Simulation summary

MS0 predicts that Ba$_{3}$OS$_{2}$ (#164) has a unit-cell volume (6 atoms) of 172.4 Å³. DFT-PBEsol predicts that Al$_{4}$C$_{5}$Ta$_{2}$ (#166) has a cell volume (hexagonal axes, 33 atoms) of 367.6 Å³. PBE+U gives Ca2InMnO5 (Ima2) a unit cell volume of 485.3 Å³, a number of formula units Z of 4 and a volume per atom of 13.48 Å³. PET-OMat-S (machine-learned potential) predicts that CoNiSi$_{4}$ (#166) has a unit cell volume (hexagonal axes) of 233.2 Å³, a number of atoms in the cell of 18 and a volume per atom of 12.96 Å³. DFT-r2SCAN gives MgSe (P42/mnm) a cell volume V of 219.2 Å³ and a number of atoms in the cell of 8. DFT-r2SCAN gives AgAuBa$_{6}$ (#148) a volume of the unit cell (hexagonal axes) of 1318 Å³, a number of formula units Z of 3 and a volume per atom of 54.91 Å³. DFT-r2SCAN predicts that rhombohedral GaLaO$_{3}$ has a unit-cell volume (hexagonal axes) of 353.7 Å³, a number of formula units Z of 6 and a volume per atom of 11.79 Å³. r²SCAN+rVV10 gives Ga$_{3}$S$_{4}$ (#1) a unit-cell volume of 310.2 Å³ and a number of atoms in the cell of 14. AM05 predicts that InRbS$_{2}$ (#140) has a unit cell volume (16 atoms) of 445.0 Å³ and a volume per atom of 27.81 Å³. DFT (LDA) gives HfTa$_{2}$Zn$_{3}$ (#123) a volume of the unit cell of 93.46 Å³, a number of atoms in the cell of 6 and a volume per atom of 15.58 Å³. DFT-r2SCAN gives Ca$_{4}$Ga$_{3}$Mg (#123) a volume of the unit cell (Z = 1) of 204.2 Å³. DFT-r2SCAN predicts that As$_{4}$IrNiRu$_{2}$Sr$_{2}$ (#21) has a unit-cell volume of 393.9 Å³ and a number of atoms in the cell of 20. GFN1-xTB (tight binding) gives Ge$_{2}$Si$_{2}$Sn (#160) a unit-cell volume (hexagonal axes, 30 atoms) of 740.2 Å³. r²SCAN+rVV10 predicts that Pm$_{2}$PrRb$_{3}$S$_{6}$ (#12) has a cell volume V (24 atoms) of 693.8 Å³ and a volume per atom of 28.91 Å³. MACE-MPA-0 (machine-learned potential) gives O$_{3}$SnZn$_{2}$ (#119) a volume of the conventional unit cell of 173.2 Å³ and a number of atoms in the cell of 12. r²SCAN+rVV10 predicts that B$_{6}$LiMg$_{4}$Sn$_{2}$ (#164) has a unit cell volume (Z = 1) of 169.0 Å³ and a volume per atom of 13.00 Å³. DFT-HSE06 gives ClCs$_{2}$I$_{5}$ (#166) a volume of the unit cell (hexagonal axes) of 1171 Å³ and a number of formula units Z of 3. PET-OMat-S+D3(BJ) (machine-learned potential) predicts that Ca$_{2}$PtSe (#166) has a conventional cell volume (hexagonal axes, Z = 3) of 295.8 Å³ and a volume per atom of 24.65 Å³. r²SCAN+rVV10 gives AlF$_{6}$LiSr (LiSAF) a volume of the unit cell (Z = 2) of 225.0 Å³ and a volume per atom of 12.50 Å³. DFT-PBEsol gives C$_{4}$CrMoW$_{2}$ (#189) a cell volume (Z = 3) of 235.2 Å³. PET-OMat-S (machine-learned potential) gives CN$_{2}$VW$_{2}$ (#38) a volume of the conventional unit cell of 119.2 Å³, a number of atoms in the cell of 12 and a volume per atom of 9.931 Å³. DFT-HSE06 gives In$_{3}$Ti$_{4}$ (#191) a unit cell volume of 132.1 Å³ and a number of atoms in the cell of 7. DFT-HSE06 predicts that Ni$_{2}$RhSc$_{3}$ (#123) has a unit cell volume (6 atoms) of 95.87 Å³ and a volume per atom of 15.98 Å³. r²SCAN+D3(BJ) gives Be2Zn2STe3 (R3m) a unit-cell volume (hexagonal axes, 24 atoms) of 548.5 Å³. DFT-r2SCAN gives Ni$_{6}$S$_{2}$Si (#107) a volume of the unit cell (Z = 2) of 214.8 Å³ and a volume per atom of 11.93 Å³. DFT-HSE06 gives CsRbSe (#131) a volume of the unit cell of 283.7 Å³ and a number of formula units Z of 2. SevenNet-0 (machine-learned potential) predicts that Co$_{7}$Ir (#123) has a unit-cell volume (Z = 1) of 89.77 Å³. DFT-PBE gives Li2H2OTe (Pm) a cell volume (Z = 1) of 83.34 Å³ and a volume per atom of 13.89 Å³. DFT-r2SCAN gives Ag$_{2}$MgZn$_{3}$ (#69) a unit cell volume of 768.5 Å³ and a number of formula units Z of 8. r²SCAN+rVV10 predicts that FLuO$_{3}$Se (#11) has a volume of the unit cell (Z = 2) of 188.6 Å³. MACE-MPA-0 (machine-learned potential) gives Pb$_{4}$Se$_{4}$Sn$_{3}$Te$_{4}$Zn (#12) a unit-cell volume of 992.9 Å³, a number of atoms in the cell of 32 and a volume per atom of 31.03 Å³. DFT (LDA) predicts that Pb2CaMoO6 (Fm-3m) has a conventional cell volume of 547.3 Å³ and a number of atoms in the cell of 40.